DFT results

HSE06 run on BeN6O14 in Fdd2 finished: theoretical smallest direct gap = 3.19 eV, theoretical fundamental gap including spin–orbit effects = 3.17 eV
HSE06 run on La4PtBr5 in P-1 finished: theoretical smallest direct gap = 0.42 eV, theoretical fundamental gap including spin–orbit effects = 0.42 eV
HSE06 run on MnBO3 in C2/c finished: theoretical smallest direct gap = 2.13 eV
HSE06 run on α-LiUO2(PO4) finished: theoretical smallest direct gap = 4.33 eV, theoretical fundamental gap including spin–orbit effects = 4.10 eV, theoretical Eg^dir (with SOC) = 4.10 eV
HSE06 run on Sr2Zr7O16 in R-3 finished: theoretical smallest direct gap = 5.83 eV, theoretical fundamental gap including spin–orbit effects = 5.67 eV
HSE06 run on C12H15NO6 in P21 finished: theoretical smallest direct gap = 4.22 eV, theoretical fundamental gap including spin–orbit effects = 4.23 eV
GW (G₀W₀@r2SCAN) run on Mg3TeO6 in R-3 finished: theoretical smallest direct gap = 6.59 eV, QP weight at the VBM = 0.79, Z_CBM = 0.84, theoretical fundamental gap including spin–orbit effects = 6.35 eV, theoretical Eg^dir (with SOC) = 6.59 eV
HSE06 run on Rb3SeS2 in Immm finished: theoretical smallest direct gap = 2.51 eV, theoretical fundamental gap including spin–orbit effects = 2.27 eV
r2SCAN+rVV10 run on Rb3Pm2DyTe6 in C2/m (remark: 4f levels left out) finished: theoretical smallest direct gap = 2.11 eV, theoretical fundamental gap including spin–orbit effects = 1.25 eV, theoretical Eg^dir (with SOC) = 1.99 eV
HSE06 run on Al2SiTe in P-3m1 finished: theoretical smallest direct gap = 0.68 eV
HSE06 run on Rb2CoRh2S4 in Fmmm finished: theoretical smallest direct gap = 1.35 eV
HSE06 run on LiBa2C3F in P4/mbm finished: theoretical smallest direct gap = 1.96 eV